HSE06 hybrid DFT predicts that tungsten replacing tin (W_Sn) in amorphous O0.6667Sn0.3333 (remark: this method failed its lab check; a learned potential made the glass; often metastable) has a site-to-site spread (1σ) of the (+2/+1) transition level above the valence band maximum of 0.32 eV.
HSE06 hybrid DFT predicts that iridium replacing germanium (Ir_Ge) in amorphous O0.6667Ge0.3333 (remark: this method failed its lab check; a learned potential made the glass) has a site-to-site spread (1σ) of the (+1/0) transition level above the valence band maximum of 0.35 eV, a site-to-site spread (1σ) of the (0/-1) transition level above the valence band maximum of 0.39 eV and a site-to-site spread (1σ) of the (-1/-2) transition level above the valence band maximum of 0.61 eV.
HSE06 hybrid DFT predicts that an interstitial chlorine atom (Cl_i) in amorphous O0.6667Ti0.3333 (remark: this method failed its lab check; a learned potential made the glass) has a site-to-site spread (1σ) of the (+1/0) transition level above the valence band maximum of 0.32 eV, a site-to-site spread (1σ) of the (0/-1) transition level above the valence band maximum of 0.39 eV and a site-to-site spread (1σ) of the (+1/-1) transition level above the valence band maximum of 0.33 eV.
HSE06 hybrid DFT predicts that B on Al's site in amorphous LaAlO3 (remark: this method failed its lab check; a learned potential made the glass; the carrier often lies away from the defect) has a site-to-site spread (1σ) of the (0/-1) transition level above the valence band maximum of 0.26 eV.